Computed values

| Compound | Space group | Case | Functional | Result |
|---|---|---|---|---|
| Au4Zr | I4/m, #87 | +2% biaxial strain parallel to (001) | optB86b-vdW | electronic density of states near the Fermi level (within about 0.2 eV) 0.369 states/eV per atom |
| trigonal Ba3MgNb2O9(0001)/cubic ZnGa2O4(111) heterojunction | - | - | r2SCAN+rVV10 with HSE06 band edges | valence band offset ΔEv (positive if lower in ZnGa2O4) -0.27 eV; conduction band offset ΔEc (positive if lower in ZnGa2O4) -0.44 eV |